Calculated properties

Formula  Symmetry  System  Theory  Remark  Result
MgO  P4₂/mnm  -  r2SCAN  -  valence-band hole effective mass within the ab plane 2.3 m0; hole effective mass along c 6.8 m0
TiVNb₂N₂  Imm2  -  PET-OMAD-S (machine-learned potential)  -  arithmetic mean of the Voigt and Reuss shear moduli 90.34 GPa; Hill-averaged Young's modulus 235.8 GPa; Poisson's ratio (Voigt–Reuss–Hill average) 0.305; vL (polycrystal) 6.805 km/s; transverse sound velocity vt of the polycrystalline aggregate 3.605 km/s; Debye temperature derived from elastic moduli 517.6 K
Gd₂Tl  P6₃/mmc  -  r2SCAN  -  400–700 nm absorption cross section per volume of a sphere in water in the small-particle limit 18 μm²/μm³; 700–1350 nm absorption cross section per volume of a sphere in water in the small-particle limit 5.6 μm²/μm³
PdSe₂  Pa3̄  substitutional indium on the palladium site (InPd), 1/8 substitution  HSE06  -  substitution energy 0.1 eV
BiBO₃  P2₁/c  -  r²SCAN+rVV10  -  ΔEf -2.0 eV per atom
AgCuAl₂Te₄  I4̄  -  r²SCAN+rVV10 and r²SCAN  -  elastic constant C11 73.1 GPa; elastic constant C12 44.0 GPa; elastic constant C13 46.1 GPa; elastic constant C33 72.2 GPa; elastic constant C44 28.7 GPa; elastic constant C66 29.1 GPa
V5NiIr4  P4/mmm  -  r2SCAN  -  local magnetic moment on Ni 0.63 Bohr magnetons
Mg₄ZnO₅  I4/m  -  r2SCAN  -  wavenumber of the lowest-lying optical phonon at the Brillouin zone centre (negative if imaginary) 199.0 1/cm; ⟨ε∞⟩ 3.304; long-wavelength index of refraction (isotropic average) 1.818; birefringence n∥ − n⊥ relative to the optic axis 0.016
rhombohedral KSmS₂(0001)/tetragonal Ag₂BaGeS₄(100)  -  -  r²SCAN+rVV10 with HSE06 band edges  4f levels left out  valence band step from the substrate to the film 1.34 eV; conduction band step from the substrate to the film 2.80 eV
CsRb₃TeHI  Imm2  -  r2SCAN  -  wavenumber of the lowest-lying optical phonon at the Brillouin zone centre (negative if imaginary) 31.13 1/cm; ⟨ε∞⟩ 3.188; long-wavelength index of refraction (isotropic average) 1.786
ZrCuSi2  P4/nmm  -  r2SCAN  -  magnitude of CQ(Cu) 3.62 MHz; frequency of the uppermost Cu NQR line 1.81 MHz
TmRuB₂  Pnma  (1 0 0)-oriented surface, terminated by Tm over 2 B  r2SCAN  -  Tm surface-atom displacement along the outward normal, referenced to the slab center -0.11 Å
Y₂TeSe₂  Immm  electron trapped by its own lattice distortion  r²SCAN+rVV10  no self-trapped carrier was found  energy gain upon self-trapping 0.00 eV
ZnIn₂S₄  R3m  -  AMSET without the carriers' screening of phonons (r²SCAN's bands fitted to HSE06's, with spin-orbit coupling)  -  relative contribution of polar optical phonons to hole scattering in the pure crystal at 600 K 84 %; best-to-worst-axis S²σ ratio at 600 K from AMSET, at the hole concentration that maximises the best-axis S²σ 153.4; doping-optimised p-type AMSET power factor along the most favourable axis at 600 K 12.3 μW/(cm K²); hole conductivity σp from AMSET (10¹⁹ holes/cm³, 600 K) 12 S/cm; μp from AMSET at 600 K and 10¹⁹ holes/cm³ 8 cm2/V·s
RhIr₄  I4/m  -  r2SCAN  -  imaginary part of the interband dielectric function at 0.5 eV 107; imaginary part of the interband dielectric function at 0.75 eV 70; imaginary part of the interband dielectric function at 1 eV 49; imaginary part of the interband dielectric function at 1.25 eV 39; imaginary part of the interband dielectric function at 1.5 eV 40; imaginary part of the interband dielectric function at 2 eV 36
C₉H₁₃N₃O₅  P2₁  -  r²SCAN+rVV10  -  average partial charge on carbon by Bader partitioning 0.55 e; average partial charge on hydrogen by Bader partitioning 0.19 e; average partial charge on oxygen by Bader partitioning -1.16 e; average partial charge on nitrogen by Bader partitioning -0.55 e
Li₂SnS₃  C2/c  conduction-band electrons  r²SCAN + SOC  -  absolute Seebeck coefficient S(T = 300 K) at doping level N = 1e+18 cm⁻³ -520 μV K⁻¹; absolute Seebeck coefficient S(T = 300 K) at doping level N = 1e+19 cm⁻³ -325 μV K⁻¹; absolute Seebeck coefficient S(T = 300 K) at doping level N = 1e+20 cm⁻³ -155 μV K⁻¹; absolute Seebeck coefficient S(T = 300 K) at doping level N = 1e+21 cm⁻³ -63 μV K⁻¹
Hf₃ZrS₈  R3̄m  zirconium self-interstitial (Zrᵢ), in the growth regime where the defect forms most readily  r²SCAN+rVV10 with HSE06 band edges  further charges may be stable  ΔHf (EF = E_VBM + Eg/2) -0.66 eV
CoIrSb₂  P3̄m1  -  r2SCAN  -  cobalt electric field gradient (Vzz) -2.22 ×10²¹ V/m²; Co quadrupolar asymmetry parameter ηQ 0.18; magnitude of CQ(Co) 22.6 MHz; frequency of the uppermost Co NQR line 4.82 MHz; antimony electric field gradient (Vzz) 7.40 ×10²¹ V/m²; Sb quadrupolar asymmetry parameter ηQ 0.03
Mn₂VAl  Fm3̄m  -  r2SCAN  -  real part of the dielectric function at 633 nm 5.1; absorptive part ε2 of the complex permittivity for 633 nm light 15
Y₂TaCo₂  Immm  (001) in-plane biaxial strain of +3%, no out-of-plane cell relaxation  SevenNet-0 (machine-learned potential)  -  E(ε) − E(0) 15.97 meV/atom; average in-plane normal stress (+ tensile, − compressive) 3.647 GPa
MgZnTe₂  Pmn2₁  -  r²SCAN+rVV10  -  magnitude of CQ(Zn) 1.41 MHz; frequency of the uppermost Zn NQR line 0.408 MHz
Ruddlesden-Popper Sr₂TiO₄  -  -  r2SCAN  -  incompressibility 139 GPa
HfVO4F  C2/m  -  r2SCAN  -  F 2p PDOS per atom integrated over occupied states 5.6; fluorine 2p band centre (filled states only, valence band top at zero) -3.32 eV